{"compound": "NiHfTe2", "space_group": "Cmce", "method": "r2SCAN+rVV10", "principal component of the electric field gradient at the nickel site [×10²¹ V/m²]": -0.67, "EFG asymmetry parameter η at the Ni site": 0.16, "modulus of the nickel nuclear quadrupole coupling e²Qq/h [MHz]": 2.61, "position of the highest-frequency peak in the nickel NQR spectrum [MHz]": 1.31, "principal component of the electric field gradient at the hafnium site [×10²¹ V/m²]": 20.8, "EFG asymmetry parameter η at the Hf site": 0.35}
{"compound": "La2Rh4AuSb3", "space_group": "P-4m2", "method": "DFT-r2SCAN", "shear modulus of elasticity [GPa]": 29.8, "E-modulus [GPa]": 82.9, "Poisson's ratio ν": 0.39, "volumetric mass density [g/cc]": 9.75, "modulus of hydrostatic compression [GPa]": 125, "elastic anisotropy index Aᵁ": 1.1}
{"compound": "Sr2CuF7", "space_group": "C2/c", "method": "DFT-r2SCAN", "shear modulus of elasticity [GPa]": 10.9, "E-modulus [GPa]": 29.8, "Poisson's ratio ν": 0.36, "volumetric mass density [g/cc]": 4.08, "modulus of hydrostatic compression [GPa]": 33.6, "elastic anisotropy index Aᵁ": 6.5}
{"compound": "C9H19AlN2", "space_group": "Pmmn", "method": "r2SCAN+rVV10", "mean atomic volume [A^3/atom]": 8.4}